Q: What does HSE give for TiPdZnIn (F-43m)?
A: The theoretical band gap is 0.00 eV.

Q: What does r²SCAN give for a Cd/6H-SiC (0001) Schottky junction?
A: The interface energy is 1.65 J/m².

Task: estimate the r²SCAN+U result for Tl$_2$MnF$_6$ (Fm$\bar{3}$m).
Answer: energy above hull 6 meV/atom, density 6.28 g/cm³ and formation energy with spin-orbit coupling -2.351 eV/atom

Q: What does r²SCAN+D4 give for a (10$\bar{1}$) slab of TaSe$_3$ (P2$_1$/m)?
A: The surface energy is 0.16 J/m².

Task: estimate the r²SCAN result for Ca5PdZn4 (P4/mmm).
Answer: states at the Fermi level per eV per atom of its element (Ca 3d) 0.51, states at the Fermi level per eV per atom of its element (Pd 4d) 0.060 and states at the Fermi level per eV per atom of its element (Zn 3d) 0.005

Q: What does the study of adsorption in HSE06+D4 (starting from r²SCAN's structures) give for a (310) slab of W$_4$ReSi$_{10}$ (I4/m)?
A: The adsorption energy of H by HSE06+D4 is -0.69 eV, the adsorption energy of Cl by HSE06+D4 is -1.43 eV and the adsorption energy of H less that of Cl by HSE06+D4 is 0.74 eV.

Q: What does r²SCAN give for Sc$_2$TiPt$_9$ (P4/mmm)?
A: The mean Bader charge (Sc) is 1.72 e, the mean Bader charge (Ti) is 1.70 e and the mean Bader charge (Pt) is -0.57 e.

Task: estimate the r²SCAN result for NbV6Mo5 (Cmmm).
Answer: reflectance (450 nm) 57 %, reflectance (550 nm) 61 %, reflectance (633 nm) 60 % and reflectance (650 nm) 60 %